Calculated properties

DFT (r2SCAN) predicts that orthorhombic intermetallic LaPtSn$_2$ in Immm, #71 has a plasma frequency of 3.32 eV, a rms Fermi velocity of 5.12 ×10⁵ m/s, a resistivity times mean free path of 25.2 ×10⁻¹⁶ Ω m², a lowest plasma frequency of 2.37 eV, a highest plasma frequency of 3.89 eV and a resistivity times mean free path along best axis of 18.7 ×10⁻¹⁶ Ω m².
r²SCAN+rVV10 gives CsLiCeTe3 in P21/m an energy of formation of -1.4 eV/atom.
DFT (r2SCAN) predicts that monoclinic ordered Hf$_{2.5}$Zr$_{0.5}$C$_2$ in C2/m, #12 has a phonon-limited resistivity at 300 K of 86 μΩ cm.
r²SCAN+SOC predicts that hole carriers in orthorhombic intermetallic Nb$_5$Ga$_{13}$ in Cmmm, #65 (remark: The undoped crystal's own electrons and holes change the coefficient by 10 μV/K or more up to 10²¹ per cm³ at 300 K, up to 10²¹ at 600 K and up to 10²¹ at 900 K, and the second set's often at heavier doping and lower temperature too. Those values hang on the overlap, and on giving electrons and holes the same relaxation time. HSE06 gives these bands no gap) has a Seebeck coefficient at 900 K (doping 1e+18 per cm³) of 32 μV/K, a Seebeck coefficient at 900 K (doping 1e+19 per cm³) of 32 μV/K, a Seebeck coefficient at 900 K (doping 1e+20 per cm³) of 32 μV/K and a Seebeck coefficient at 900 K (doping 1e+21 per cm³) of 31 μV/K.
DFT (r2SCAN) gives CoIn2 in P4/mmm a states at the Fermi level of 0.83 per eV per atom.
DFT (r2SCAN) gives monoclinic rubidium zinc oxide Rb$_2$Zn$_3$O$_4$ in C2/c, #15 a lattice thermal conductivity along a at 300 K by the Boltzmann equation in r2SCAN of 2.08 W/(m K), a lattice thermal conductivity along b at 300 K by the Boltzmann equation in r2SCAN of 2.21 W/(m K), a lattice thermal conductivity along c at 300 K by the Boltzmann equation in r2SCAN of 3.06 W/(m K), a free path beyond which half of the heat is carried at 300 K by the Boltzmann equation in r2SCAN of 25.1 nm, a mean lattice thermal conductivity with one isotope of each element at 300 K by the Boltzmann equation in r2SCAN of 2.49 W/(m K) and a share of the heat-carrying phonons' scattering that is by four-phonon collisions at 300 K by the Boltzmann equation in r2SCAN of 7.8 %.
GFN1-xTB (tight binding) gives rhombohedral ordered Ga$_{0.75}$Al$_{0.25}$P$_{0.25}$As$_{0.75}$ in R3m, #160 (pressure: 2 GPa) a volume of 22 Å³/atom.
DFT (r2SCAN) gives a-Ta$_{0.7}$La$_{0.3}$O$_{1.34}$N$_{0.57}$ on a 4H-SiC substrate (remark: a learned potential made the glass) an insulator density of 7.62 g/cm³ and an insulator's optical permittivity of 4.98.
r²SCAN+SOC predicts that orthorhombic C$_3$H$_3$F$_3$NNaO$_3$S in Pnma, #62 has a valence spin splitting of 0.00 meV, a valence spin splitting coefficient α of 0.00 eV Å, a conduction spin splitting of 0.00 meV and a conduction spin splitting coefficient α of 0.00 eV Å.
r²SCAN+SOC gives elpasolite Cs$_2$AgBiCl$_6$ a r2SCAN gap with the coupling of 1.71 eV. In experiments on it, the band gap is 2.77 eV (double perovskite).
DFT-PBEsol gives In4BP5 in I-4m2 (on the lattice of Ga4BP5) a density of states within about 0.2 eV of the Fermi level of 0.081 states/eV per atom.
r²SCANh gives trigonal In$_6$P$_3$AsSb$_2$ in P3m1, #156 (remark: doubtful: the run may have ended in a false, metastable or unconverged electronic or spin state) a calculated smallest direct gap of 0.224 eV.
r²SCAN+rVV10 gives BaSr2Te3 in P-3m1 (at 300 K) a lattice thermal conductivity (a) of 6.7 W/(m K), a lattice thermal conductivity (b) of 6.7 W/(m K) and a lattice thermal conductivity (c) of 6.9 W/(m K).
BEEF-vdW gives triclinic C$_6$H$_2$B$_2$Cl$_2$Se$_4$ in P-1, #2 (remark: doubtful) a hole mass (harmonic mean over directions) of 3.170 m_e.
DFT (r2SCAN) gives cubic BAs (remark: signs depend on the cell's orientation) a Pockels coefficient (r41) of 0.43 pm/V.
DFT (r2SCAN) gives the cubic gadolinium boride GdB$_6$(110) surface in Pm-3m, #221 (terminated by half a layer of GdB$_2$ over 2 B) a tensile surface stress averaged over directions of 1.6 N/m.
DFT (r2SCAN) predicts that Y2IrAgAl4 in Amm2 has an elastic constant (C11) of 149 GPa, an elastic constant (C12) of 92.0 GPa, an elastic constant (C13) of 38.4 GPa, an elastic constant (C22) of 192 GPa, an elastic constant (C23) of 67.2 GPa and an elastic constant (C33) of 150 GPa.
r²SCAN+rVV10 with HSE06 band edges gives a cadmium self-interstitial ($\mathrm{Cd_{i}}$) in tetragonal cadmium beryllium telluride Cd$_3$BeTe$_4$ in I-42m, #121 (remark: further charges may be stable) a transition level above valence band (+2/+1) of 1.02 eV, a transition level below conduction band (+2/+1) of 1.05 eV, a transition level above valence band (+1/0) of 1.26 eV and a transition level below conduction band (+1/0) of 0.80 eV.
DD-PBE0 gives hexagonal rubidium scandium telluride RbScTe$_2$ in P6$_3$/mmc, #194 (-0.8% (0001) biaxial strain) a calculated smallest direct gap of 2.205 eV.
HSE06+SOC predicts that electron carriers in trigonal calcium zinc phosphide CaZn$_2$P$_2$ in P-3m1, #164 has a Seebeck coefficient at 900 K (doping 1e+18 per cm³) of -665 μV/K, a Seebeck coefficient at 900 K (doping 1e+19 per cm³) of -467 μV/K, a Seebeck coefficient at 900 K (doping 1e+20 per cm³) of -273 μV/K and a Seebeck coefficient at 900 K (doping 1e+21 per cm³) of -108 μV/K.
r²SCAN, harmonic predicts that bixbyite Y$_2$O$_3$ has a top of the phonon spectrum by r2SCAN of 620 cm⁻¹, a lowest phonon among the waves that double the cell (negative if imaginary) by r2SCAN of 71 cm⁻¹, a ratio of the lowest phonon gap's upper edge to its lower (1 if there is no gap) by r2SCAN of 1.07 and a harmonic heat capacity per volume at 298 K by r2SCAN of 2.237 MJ/(m³·K).
DFT (r2SCAN) gives orthorhombic terbium nickel silicide Tb$_3$NiSi$_2$ in Pnma, #62 a nearest neighbours (Ni–Si) of 2.44 Å and a nearest neighbours (Tb–Ni) of 2.81 Å.
hybrid DFT (HSE06) gives wolframite-type ZnWO$_4$ a calculated band gap of 4.5 eV.
r²SCAN+rVV10 predicts that P-3m1 CaI2(0001) on Pnma YF3(101) has a work of separation of 0.183 J/m², a shortest distance across of 3.22 Å and an interface dipole of -0.126 eV.
r²SCAN with HSE06 band edges gives an oxygen vacancy (VO) in monoclinic K$_2$(OH)Br in P2$_1$/m, #11 (remark: further charges may be stable) a transition level above valence band (+2/0) of 1.65 eV and a transition level below conduction band (+2/0) of 3.53 eV.
DFT (r2SCAN) predicts that monoclinic potassium gallium bismuth oxide K$_2$GaBiO$_4$ in P2/m, #10 (remark: doubtful: two programs disagree under PBEsol) has a lowest optical phonon at the zone centre (negative if imaginary) of -94.26 cm⁻¹.
r²SCAN with HSE06 band edges predicts that a sodium self-interstitial ($\mathrm{Na_{i}}$) in monoclinic NaCa$_2$IO$_6$ in P2$_1$/c, #14 (equilibrated with the crystal's decomposition phases) (remark: further charges may be stable) has a formation energy with Fermi level at valence band top (charge +1) of -0.59 eV.
AM05 predicts that tetragonal CaAgTeF in P4/nmm, #129 (under uniaxial strain of +1% in the [001] direction, other dimensions fixed) has a mean electron mass of 0.20 m_e.
r²SCAN+rVV10 gives Fm-3m CaF2(111) on P-3m1 TiS2(0001) a work of separation of 0.247 J/m², a shortest distance across of 2.89 Å and an interface dipole of -0.0561 eV.
DFT (r2SCAN) predicts that Mg substituting for Li in LiSr2CuO4 in P4/mmm (1 in 4) has a lattice constant a of 5.555 Å, a lattice constant c of 3.422 Å, a mean distance from the doped site to its 4 nearest neighbours of 1.995 Å and a change in volume per atom of 0.791 %.
DFT (r2SCAN) predicts that Ag2HfF6 in P-62m has a shear modulus of 19.3 GPa, a Young's modulus of 54.1 GPa, a Poisson ratio of 0.40, a density of 7.57 g/cm³, a hydrostatic bulk modulus of 89.4 GPa and a universal anisotropy index of 1.2.
HSE06+SOC gives electron carriers in monoclinic AgSnAsTe$_3$ in P2$_1$/m, #11 a highest power factor over relaxation time (300 K) of 17 ×10¹⁰ W/(m K² s), a highest power factor over relaxation time (600 K) of 40 ×10¹⁰ W/(m K² s) and a highest power factor over relaxation time (900 K) of 62 ×10¹⁰ W/(m K² s).